DFT results

CuNa₂Si₄O₁₀ (P1̄, No. 2) was studied in r2SCAN meta-GGA, where its net magnetic moment equals 0.00 μB per formula unit. Au₂Pd₆Mn (C2/m, No. 12) was studied in DFT-LDA, where its magnetic moment equals 4.77 μB/formula unit.